formula & space group & system & functional & remark & result \\
\hline
rhombohedral lanthanum aluminate & R-3c & Ca substituting for La paired with Mg substituting for Al & PBE0 & a level of Ca_La–Mg_Al may be missing & pairing energy for Ca$_\text{La}^{×}$ + Mg$_\text{Al}^{×}$ -> (Ca$_\text{La}$-Mg$_\text{Al}$)$^{×}$ (> 0 is attractive) 0.68 eV \\
MgPb$_{2}$I$_{6}$ & C2/m & uniaxial [010] strain of +3% & r2SCAN+D3(BJ) & - & lowest ω$_{opt}$(Γ) (< 0 if imaginary) 15.40 1/cm \\
BaMn(CO3)F2 & P63/m & - & r2SCAN+U & - & convex hull distance ΔE$_{hull}$ 7 meV atom⁻¹; ρ 4.67 g/cm^3 \\
Nb2(PO4)3 & C2/c & (100) surface, ending in O over PO & DFT (r2SCAN) & - & out-of-plane displacement of outer oxygen atoms (positive away from the slab centre) -0.08 Å \\
LuCo$_{3}$B$_{2}$ & P6/mmm & - & r2SCANh & - & enthalpy of formation -0.35 eV atom⁻¹ \\
CdZnTe$_{2}$ & Cm & - & r2SCAN and r2SCAN+rVV10 & signs depend on the cell's orientation & lattice-mediated part of the Pockels coefficient r$_{51}$ 0.54 pm/V; lattice-mediated part of the Pockels coefficient r$_{13}$ 0.34 pm/V; lattice-mediated part of the Pockels coefficient r$_{11}$ 0.17 pm/V; lattice-mediated part of the Pockels coefficient r$_{21}$ -0.42 pm/V; lattice-mediated part of the Pockels coefficient r$_{33}$ -0.37 pm/V; lattice-mediated part of the Pockels coefficient r$_{62}$ -0.30 pm/V \\
Nb4N5 & I4/m & - & DFT (r2SCAN) & - & superconducting pairing gap 3.6 meV; relative spread of the superconducting gap 75 %; λ$_{L}$ 70 nm; SC coherence length (ξ) 14 nm; Sommerfeld constant γ including the electron-phonon factor (1 + λ) 13 mJ/(K² mol of formula units); total density of states at E$_{F}$ (spin up + spin down) 0.19 per eV per atom \\
Na$_{2}$Tl$_{2}$Cl$_{7}$ & C2/m & - & r2SCAN+rVV10 & - & convex hull distance ΔE$_{hull}$ 131 meV atom⁻¹; atomisation energy per atom 2.75 eV atom⁻¹; ρ 3.48 g/cm^3; ΔE$_{f}$ with SOC -1.261 eV atom⁻¹ \\
HfZrCu & C2/m & - & DFT (r2SCAN) & - & enthalpy of formation -0.14 eV atom⁻¹ \\
ScMgCu & P-62m & - & DFT (r2SCAN) & - & principal EFG component V$_{zz}$ at the Sc site 1.49 ×10²¹ V/m²; Sc-site field-gradient asymmetry parameter 0.12; magnitude of e²qQ/h at the Sc site 7.93 MHz; highest NQR transition frequency for Sc 1.70 MHz; principal EFG component V$_{zz}$ at the Mg site 0.32 ×10²¹ V/m²; Mg-site field-gradient asymmetry parameter 0.64 \\
Br12Cs4NaPu3 & C2/m & - & r2SCAN+U & - & magnitude of m$_{s}$(Pu) with SOC 5.16 μB; total m$_{s}$ (with SOC) 16.60 μB per formula unit \\
KLa5Te8 & I-4 & - & r2SCAN+rVV10 & - & volume per atom 32.9 Å^3/atom \\
KNaLiAs & R3m & - & MACE-MPA-0 (machine-learned potential) & - & lowest ω$_{opt}$(Γ) (< 0 if imaginary) 80.23 1/cm \\
WNb & P2$_{1}$/m & in the TaNb lattice & DFT-PBEsol & - & bulk resistivity at room temperature 7.2 micro-ohm cm \\
orthorhombic ZrGe$_{2}$ (010) deposited on zircon-type NbBO$_{4}$ (110) & - & - & r2SCAN+rVV10 with HSE06 band edges & this method failed a lab check: a barrier's change between two metals on one substrate & electron barrier height 0.44 eV; hole barrier height 3.86 eV \\
Ti$_{3}$WB$_{4}$ & Pm & - & DFT (r2SCAN) & - & absorption cross section per particle volume (C$_{abs}$/V) for a small sphere immersed in water, 400 to 700 nm 12 μm²/μm³; absorption cross section per particle volume (C$_{abs}$/V) for a small sphere immersed in water, 700 to 1350 nm 5.1 μm²/μm³ \\
Sr3Th2HfP6 & C2/m & - & r2SCAN+rVV10 & - & d$_{NN}$(Hf–P) 2.73 Å; d$_{NN}$(Th–P) 2.89 Å; d$_{NN}$(Sr–P) 3.04 Å \\
BaCoN & Pnma & - & DFT (r2SCAN) & - & ρ 5.62 g/cm^3; decomposition energy ΔE$_{d}$ (compound minus competing phases) -71 meV atom⁻¹; atomisation energy per atom 4.40 eV atom⁻¹ \\
MgPt$_{5}$Ag$_{2}$ & I4/mmm & - & DFT (r2SCAN) & - & volume per atom 15.7 Å^3/atom \\
SrCaNb$_{2}$B$_{8}$ & Immm & - & hybrid DFT (HSE06) & - & enthalpy of formation -0.48 eV atom⁻¹ \\
Pd$_{8}$Si$_{2}$Sb & C2/m & - & DFT (r2SCAN) & - & average partial charge on palladium by Bader partitioning -0.30 e; average partial charge on silicon by Bader partitioning 0.93 e; average partial charge on antimony by Bader partitioning 0.55 e \\
LiRuCl$_{2}$F$_{4}$ & P-42$_{1}$m & - & hybrid DFT (HSE06) & - & computed monolayer band gap 2.26 eV \\
HfSi$_{2}$/Ge (111) & - & - & DFT (r2SCAN) & - & γ$_{int}$ 0.731 J/m^2 \\
Ba2Zn2Sb2O & P63/mmc & at 600 K & r2SCAN+rVV10 & - & percentage ratio of third-order to harmonic forces under classical thermal sampling 30; percentage share of four-phonon interactions in the scattering of heat-conducting phonons 13; percentage contribution of tunneling to thermal conductivity 12 \\